Calculated properties

- R-3m PtCoO2(0001) on a Fm-3m aluminum(111) substrate: r2SCAN+rVV10 work of interfacial separation 7.04 J m-2, minimum distance across the interface d_min 2.50 Å, ΔΦ (PtCoO2 relative to Al) 1.18 eV
- TaPt2 in Cmcm, neutral Pt vacancy, under platinum-rich conditions: r2SCAN unrelaxed formation energy E_f 2.56 eV, Δμ_tot 0.0 μB
- AuAg2SnBi in P3m1, cell parameters taken from AuIn2SnBi: r2SCAN+rVV10 mean density of states in a window of roughly ±0.2 eV centred on EF 0.451 states/eV per atom
- CsKWSe4 in P2_1/m: r2SCAN+rVV10 first-neighbor distance r(W–Se) 2.31 Å, first-neighbor distance r(K–Se) 3.31 Å, first-neighbor distance r(Cs–Se) 3.63 Å
- TcPO5 in C2/c: r2SCAN electron DOS mass mde 4.3 mₑ, NC (300 K) 2.3e+20 per cm³, energy distance to the next-lowest conduction band with the same spin orientation 0.01 eV, hole eff. mass 1.9 mₑ, mh* (DOS) 5.7 mₑ, effective density of states in the valence band at 300 K 3.4e+20 per cm³
- KGdGe2O6 in C2/c: r2SCAN avg. Bader charge (K) 0.86 e, avg. Bader charge (Gd) 2.21 e, avg. Bader charge (Ge) 2.48 e, avg. Bader charge (O) -1.34 e
- VPt in P4/mmm, ε_biax = +2% in the (001) plane, all other strains zero: PBEsol mean density of states in a window of roughly ±0.2 eV centred on EF 0.784 states/eV per atom, average Fermi velocity 4.057 10⁵ m/s, E(ε) − E(0) 21.68 meV/atom, mean in-plane stress (negative in compression) 11.69 GPa
- CsPHS3 in Cm: r2SCAN+SOC valence-band spin-splitting energy 0.00 meV, conduction-band spin splitting 0.00 meV